DFT results

r2SCAN gives CaAu₂Ga in No. 194 a wavelength (dip in reflectance) of 430 nm and a reflectance (dip in reflectance) of 39 %.
r2SCAN gives V₂MoFe in No. 123 a wavelength (dip in reflectance) of 740 nm and a reflectance (dip in reflectance) of 56 %.